DFT results

When Zr₅VN₆ [P-3m1, No. 164] is calculated with PBEsol (remark: not the ground state; doubtful), the unit-cell volume is 134.8 Å³ and the number of formula units Z is 1.
We ran r2SCAN+rVV10 on Mg₃GeSb₄(BF₄)₄F₁₈ [R-3, No. 148] and found that its unit-cell volume (hexagonal axes) is 1725 Å³, its number of formula units Z is 3 and its volume per atom is 12.50 Å³.
When SnGeTe2 [R-3m] is calculated with MACE-MPA-0 (machine-learned potential), the unit-cell volume (hexagonal axes) is 357.1 Å³, the number of formula units Z is 3 and the volume per atom is 29.76 Å³.
We ran PBEsol on MgZrIn₆ [P4/mmm, No. 123] and found that its unit-cell volume (Z = 1) is 180.1 Å³.
When Ta₃Nb₇ [C2/m, No. 12] is calculated with HSE06, the unit-cell volume is 358.0 Å³, the number of formula units Z is 2 and the volume per atom is 17.90 Å³.
When LiFeBr₂I₂ [C2, No. 5] is calculated with PBEsol, the unit-cell volume is 403.0 Å³ and the number of atoms in the cell is 12.
We ran r²SCAN on Li₂PmZn₄ [I4/mmm, No. 139] and found that its unit-cell volume is 239.7 Å³, its number of atoms in the cell is 14 and its volume per atom is 17.12 Å³.
We ran r²SCAN on PtSi₂As₂ [P2₁, No. 4] and found that its unit-cell volume (10 atoms) is 184.3 Å³.
When GeSb2Se2Te2 [Pmm2] is calculated with optB88-vdW, the unit-cell volume (14 atoms) is 430.8 Å³.
We ran r²SCAN on MgCuZn₃ [P3, No. 143] and found that its unit-cell volume (65 atoms) is 952.2 Å³ and its volume per atom is 14.65 Å³.
When Ni2AlAs [Pmc21] is calculated with PBE, the unit-cell volume (Z = 2) is 109.0 Å³ and the volume per atom is 13.62 Å³.
When LiMnRuBr₆ [P312, No. 149] is calculated with r2SCAN+U+rVV10, the unit-cell volume (9 atoms) is 215.7 Å³ and the volume per atom is 23.97 Å³.
When neptunium disilicide (NpSi₂) [C2/c, No. 15] is calculated with PET-OMat-S (machine-learned potential), the unit-cell volume (12 atoms) is 216.9 Å³.
We ran r²SCAN on GeSi2 [P-3m1] and found that its unit-cell volume is 125.6 Å³ and its number of atoms in the cell is 6.
When CoRhBi₃ [Cmmm, No. 65] is calculated with r2SCAN+rVV10, the unit-cell volume is 475.2 Å³ and the number of atoms in the cell is 20.
We ran HSE06 on CaGa₂Sb₂O₇ [R32, No. 155] and found that its unit-cell volume (hexagonal axes, 36 atoms) is 577.7 Å³ and its volume per atom is 16.05 Å³.